r²SCAN+rVV10 predicts that the (0001) surface of MgAl2Se4 (space group R-3m) (ending in Se over Al) has a calculated Eg,surf of 1.74 eV. HSE06 gives a defect pair of an In monovacancy and F in an interstitial position in c-indium sesquioxide (remark: v_In–F_i(0) can rearrange into a lower defect; the host may rearrange around v_In–F_i(0); v_In–F_i can rearrange into a lower defect) a total spin moment for q = 0 of 2 μB. rev-vdW-DF2 gives Cd2Te3Zn (space group Cc) a crystallographic density Dx of 5.65 g/cm³ and a formation energy ΔEcp relative to the most competing phases of 3 meV atom⁻¹. r²SCAN+U predicts that Cr2F8W (space group P-1) has a K/μ of 3.08, a vl of 4.33 km s⁻¹, a transverse sound velocity of 2.06 km s⁻¹, an average acoustic velocity of 2.32 km s⁻¹, a θD of 293 K and a minimum lattice thermal conductivity κ_min of 0.85 W/(m K). r²SCAN+rVV10 predicts that the Au(001)–LaGaO3(120) interface (remark: this method failed a lab check: a work of adhesion's change between two substrates) has a work of separation of 0.93 J/m², a work of adhesion (lesser of the work of separation and twice the metal surface energy) of 0.93 J/m² and a Young contact angle θY of 110 deg. PET-OMAD-S (machine-learned potential) predicts that LaZrSi (space group P4/nmm) has an E_f of -0.6 eV per atom. r²SCAN shifted to the HSE06 gap gives Ti(AsO4)F (space group C2/c) an optical absorption edge at 1 μm⁻¹ (direct transitions only) of 4.82 eV, a calculated optical absorption onset relative to Eg of 0.26 eV, an optical absorption edge at 10 μm⁻¹ (direct transitions only) of 4.99 eV, an absorption coefficient at 589 nm from direct transitions of 0.00 per μm and an ideal solar cell efficiency η (thickness L = 0.5 μm, direct absorption) of 0.0 %. r²SCAN gives In11La5Ni6 (space group Cmmm) an In 5s orbital occupancy per atom of 1.1, an occupied In 5s band centre relative to EF of -5.89 eV, an In 5p orbital occupancy per atom of 2.1 and an occupied In 5p band centre relative to EF of -2.84 eV. r²SCAN gives BIn2P3 (space group I-4m2) (-1.5% biaxial strain in the (001) plane, other dimensions held) an E_strain of 5.483 meV atom⁻¹ and an avg. in-plane stress (+ = tension) of -2.877 GPa. r²SCAN with HSE06 band edges gives an Er-on-Zr substitution in monoclinic zirconium oxide (in the growth that favours it most) (remark: further charges may be stable) a defect formation energy ΔHD,q (q = -1, EF = EV) of 2.60 eV. PBEsol gives CSn2 (space group Fm-3m) a minimum optical phonon frequency ω_min at the Γ point (imaginary modes negative) of -90.80 cm^-1. r²SCAN predicts that SrTaS3 (space group Pnma) has a Ta–S nearest-neighbor distance of 2.40 Å and a Sr–S nearest-neighbor distance of 3.04 Å.